First-principles data

Crystal; Symmetry; Case; Theory; Remark; Result; experiment
niobium monoarsenide; I4₁md; at T = 300 K; DFT (r2SCAN); -; "ω at 50% κ_ph accumulation 133 1/cm; ω at 90% κ_ph accumulation 208 1/cm"; -
Fe₄MnSiB₂; I4/mcm; -; DFT (r2SCAN); -; "rms vibrational amplitude of manganese along a single axis at T = 0 K 0.036 angstrom; rms vibrational amplitude of iron along a single axis at T = 0 K 0.038 angstrom; rms vibrational amplitude of silicon along a single axis at T = 0 K 0.043 angstrom; rms vibrational amplitude of boron along a single axis at T = 0 K 0.057 angstrom"; -
yttrium palladium tin germanide (Y₃PdSn₃Ge₂); P6̄2m; -; DFT (r2SCAN); -; cell volume per atom 23.0 Å3/atom; -
wurtzite beryllium monoxide; -; beryllium divacancy (V_Be–V_Be); hybrid DFT (HSE06); "v_Be–v_Be(-3) may not be converged; v_Be–v_Be can rearrange into a lower defect"; complex binding energy for (V_Be–V_Be)⁻³ formed from V_Be⁻² + V_Be⁻¹ (energy released on pairing) -0.43 eV; -
FeCoRh intermetallic; I4mm; -; DFT (r2SCAN); -; formation enthalpy -0.15 eV per atom; -
MnLiPO₅; P1̄; -; DFT (r2SCAN); -; "a-axis length 5.086 angstrom; b-axis lattice constant 5.183 angstrom; lattice constant c 6.814 angstrom; crystal density 3.624 g/cm³; mean NN distance 1.648 angstrom"; -
Rb2K3TlBr6; C2/m; -; r2SCAN+rVV10; -; "mean net atomic charge of Rb from Bader analysis 0.83 e; mean net atomic charge of K from Bader analysis 0.84 e; mean net atomic charge of Tl from Bader analysis 0.67 e; mean net atomic charge of Br from Bader analysis -0.81 e"; -
CsCl-type YbIn (110) deposited on cubic C (110); -; -; r2SCAN+rVV10; -; shortest interatomic distance across the interface 2.27 angstrom; -
Ta(CN2)N; P42/m; -; r2SCAN+rVV10; -; cell volume per atom 13.5 Å3/atom; -
zinc chromium tungsten oxide (Zn₂CrWO₆); P2₁/c; -; r2SCAN+U; -; "minimum W–O interatomic distance 1.94 angstrom; minimum Cr–O interatomic distance 1.99 angstrom; minimum Zn–O interatomic distance 1.99 angstrom"; -
Al(OH)3; P212121; -; DFT (r2SCAN); -; bulk modulus B 100 GPa; Al(OH)3 (phase not stated): bulk modulus = 49 GPa
Nb2AlMo; Fm-3m; -; DFT (r2SCAN); without LO-TO splitting; ω_max(Γ) 323 1/cm; -
perovskite GaYO₃; Pnma; -; MACE-MPA-0+D3(BJ) (machine-learned potential); -; formation enthalpy -2.96 eV per atom; -
VPd₉Cu₂ intermetallic; P4/mmm; -; DFT (r2SCAN); -; maximum sphere-projected spin moment 1.63 μB; -
HfCu₇Al₅ intermetallic; Imm2; -; DFT (r2SCAN); -; electronic density of states at the Fermi level N(E_F) 0.26 per eV per atom; -
SmCsGeS₄; P2₁2₁2₁; -; r2SCAN+rVV10 and r2SCAN; -; "elastic constant C11 51.9 GPa; elastic constant C12 14.9 GPa; elastic constant C13 10.4 GPa; elastic constant C22 67.1 GPa; elastic constant C23 10.7 GPa; elastic constant C33 47.0 GPa"; -
CaSc2Au3; P4/mmm; -; DFT (r2SCAN); -; "color coordinate L* 68; CIE a* 15; CIE b* 3; C*_ab 15"; -
hafnium nitride (Hf₇N₈); P1̄; -; DFT (r2SCAN); -; calculated band gap 0.00 eV; -
hafnium titanium copper germanide (HfTiCu₂Ge₄); P4mm; -; DFT (r2SCAN); -; "Hf 5d PDOS at E_F (states/eV/Hf atom) 0.74; Ti 3d PDOS at E_F (states/eV/Ti atom) 1.16; Cu 3d PDOS at E_F (states/eV/Cu atom) 0.14; Ge 4s PDOS at E_F (states/eV/Ge atom) 0.020; Ge 4p PDOS at E_F (states/eV/Ge atom) 0.25"; -
lead titanium tungsten oxide (PbTiWO₆); P3̄1c; -; DFT (r2SCAN); -; "electron DOS mass m_de 3.1 m0; N_c at 300 K 1.4e+20 cm⁻³; gap to the next-higher conduction band 0.06 eV; hole effective mass m_h* 0.66 m0; hole density-of-states effective mass 0.65 m0; effective density of states at the valence band edge at 300 K 1.3e+19 cm⁻³"; -
BiCoO₅P; P2₁/c; -; r2SCAN+U; -; "elastic constant C44 50.8 GPa; elastic constant C55 55.3 GPa; elastic constant C66 33.0 GPa; elastic constant C15 0.5 GPa; elastic constant C25 -6.9 GPa; elastic constant C35 -13.4 GPa"; -
palladium tin germanide (Pd₆Sn₂Ge); P6̄2m; -; DFT (r2SCAN); -; "absorption cross section per particle volume (C_abs/V) for a small sphere immersed in water, 400 to 700 nm 16 μm²/μm³; absorption cross section per particle volume (C_abs/V) for a small sphere immersed in water, 700 to 1350 nm 5.8 μm²/μm³"; -
CdCu₂GeTeS₃; Cm; N atom occupying a Te lattice site; hybrid DFT (HSE06); -; "transition level ε(−1/0) measured from the VBM 0.05 eV; transition level ε(−1/0) measured down from the CBM 1.15 eV"; -
mercury molybdenum oxide (Hg₂Mo₂O₇); P1̄; at T = 300 K; DFT (r2SCAN); -; "ω at 50% κ_ph accumulation 41 1/cm; ω at 90% κ_ph accumulation 589 1/cm"; -